First-principles data

PBEsol on HSE06 bands run on wurtzite MgSe (P63mc, #186), electrons finished: a-axis conductivity mass at 300 K = 0.22 m_e, transport effective mass in the c direction at 300 K = 0.21 m_e